First-principles data

Crystal  Space group  Case  Method  Mean U by linear response [eV]  Mean V to the ligands by linear response [eV]  D share of the valence-band top by PBEsol+U+V [%]
Ca2CoRuO6  R-3, #148  element: Co  PBEsol+U+V  8.76  1.52  20
NaMnOF  P3m1  element: Mn  PBEsol+U+V  6.07  0.91  32